First-principles data

## YZnAl₄ [Cmcm]
r2SCAN results
interband ε2 (0.5 eV): 102
interband ε2 (0.75 eV): 82
interband ε2 (1 eV): 72
interband ε2 (1.25 eV): 54
interband ε2 (1.5 eV): 39
interband ε2 (2 eV): 29

## Ca₃Mg₄Si₄ [Immm]
r2SCAN results
interband ε2 (0.5 eV): 2.3
interband ε2 (0.75 eV): 1.3
interband ε2 (1 eV): 2.1
interband ε2 (1.25 eV): 2.6
interband ε2 (1.5 eV): 5.5
interband ε2 (2 eV): 18

## BaMg₂Au [Cmcm]
r2SCAN results
interband ε2 (0.5 eV): 70
interband ε2 (0.75 eV): 44
interband ε2 (1 eV): 27
interband ε2 (1.25 eV): 19
interband ε2 (1.5 eV): 19
interband ε2 (2 eV): 13

## 6R-CaSi2 [R-3m]
r2SCAN results
interband ε2 (3 eV): 15
interband ε2 (5 eV): 9.4

## CaLaInAl [F4̄3m]
r2SCAN results
interband ε2 (0.5 eV): 7.4
interband ε2 (0.75 eV): 16
interband ε2 (1 eV): 18
interband ε2 (1.25 eV): 24
interband ε2 (1.5 eV): 24
interband ε2 (2 eV): 31

## Sr₂Mg₆Sn₃ [P6̄2m]
r2SCAN results
interband ε2 (3 eV): 18
interband ε2 (5 eV): 3.4

## TmRu₄B₄ [I4₁/acd]
r2SCAN results
interband ε2 (0.5 eV): 35
interband ε2 (0.75 eV): 20
interband ε2 (1 eV): 30
interband ε2 (1.25 eV): 35
interband ε2 (1.5 eV): 31
interband ε2 (2 eV): 28

## LaAu₄In₂ [I4/mmm]
r2SCAN results
interband ε2 (0.5 eV): 58
interband ε2 (0.75 eV): 53
interband ε2 (1 eV): 37
interband ε2 (1.25 eV): 41
interband ε2 (1.5 eV): 36
interband ε2 (2 eV): 27

## SrRh₄As₂ [P4₂/mnm]
r2SCAN results
interband ε2 (3 eV): 10
interband ε2 (5 eV): 5.9

## DyPd2Ge [Pnma]
r2SCAN results
interband ε2 (3 eV): 12
interband ε2 (5 eV): 7.4

## Y₅BiSe₅ [C2/m]
r²SCAN+rVV10 results
interband ε2 (0.5 eV): 13
interband ε2 (0.75 eV): 6.1
interband ε2 (1 eV): 3.8
interband ε2 (1.25 eV): 2.0
interband ε2 (1.5 eV): 1.1
interband ε2 (2 eV): 0.95

## BaMg₆Bi₄ [I4/mmm]
r²SCAN+rVV10 results
interband ε2 (0.5 eV): 8.6
interband ε2 (0.75 eV): 4.6
interband ε2 (1 eV): 9.0
interband ε2 (1.25 eV): 13
interband ε2 (1.5 eV): 13
interband ε2 (2 eV): 18